Computed values

formula; symmetry; functional; result
Hf3CN; R-3, #148; GGA-PBE; unit-cell volume (hexagonal axes, 30 atoms) 434.0 Å³
Ag6W3O8(TeO3)4; C2/c; r2SCAN meta-GGA; "cell volume (Z = 4) 1913 Å³; volume per atom 14.49 Å³"
LiYCu4; F-43m, #216; GGA-PBEsol; volume of the conventional unit cell (Z = 4) 348.7 Å³
Bi2Te3; R-3c, #167; r2SCAN meta-GGA; cell volume (hexagonal axes, Z = 6) 1153 Å³
LaHgGa; P6_3/mmc, #194; GGA-PBEsol; "unit-cell volume 146.3 Å³; number of atoms in the cell 6"
LaOs2Si2; I4/mmm, #139; HSE06 hybrid DFT; volume of the unit cell (10 atoms) 177.7 Å³
RbCaSbBr6; P-31c; HSE06 hybrid DFT; "conventional cell volume 726.6 Å³; number of formula units Z 2; volume per atom 40.37 Å³"
Be4ZnSe5; R3m, #160; PBEsol+U; volume of the conventional unit cell (hexagonal axes, Z = 3) 539.4 Å³
ScSeCl; Pmmn, #59; rev-vdW-DF2; "cell volume V 147.6 Å³; number of formula units Z 2"
CuZn9O10; P1, #1; r2SCAN+U+rVV10; volume of the conventional unit cell (Z = 1) 233.8 Å³
Rb2NaNpCl6; P2_1/c, #14; r2SCAN+U; "volume of the unit cell 623.0 Å³; number of formula units Z 2"
TiCuAl; Imma, #74; EAM (force field); unit cell volume (Z = 4) 182.5 Å³
rock-salt HgTe; Fm-3m; PBE+D3; "unit cell volume 222.6 Å³; number of atoms in the cell 8"
Eu2RuRhSi2; P-4m2, #115; GGA-PBE; unit cell volume (6 atoms) 124.7 Å³
ZrMn3CoCu; R3m, #160; SevenNet-l3i5 (machine-learned potential); "conventional cell volume (hexagonal axes) 231.2 Å³; number of atoms in the cell 18"
Fe2Ni7; P-62m, #189; EAM (force field); unit cell volume (Z = 1) 98.54 Å³
Cs15RbTa8I48; F-43m, #216; r2SCAN+rVV10; "unit-cell volume 12060 Å³; number of formula units Z 4"
NiAs-type PdSb; -; PET-OMat-S (machine-learned potential); "cell volume V 84.27 Å³; number of atoms in the cell 4; volume per atom 21.07 Å³"
NaTiS2; R-3m, #166; PET-OMAD-S (machine-learned potential); "unit cell volume (hexagonal axes) 210.5 Å³; number of formula units Z 3"
BaCa(O2)2; C2/m, #12; HSE06 hybrid DFT; "unit cell volume 172.9 Å³; number of formula units Z 2"
LiVO2; R-3m; GGA-PBE; "unit cell volume (hexagonal axes, Z = 3) 103.7 Å³; volume per atom 8.641 Å³"
V2C; Fd-3m; GFN1-xTB (tight binding); unit cell volume (48 atoms) 522.7 Å³
Si2SnGe; Cc, #9; HSEsol; "unit cell volume 375.1 Å³; number of formula units Z 4; volume per atom 23.44 Å³"
GeSc2SeTe3; Imm2, #44; PET-OMat-S (machine-learned potential); conventional cell volume (Z = 2) 398.6 Å³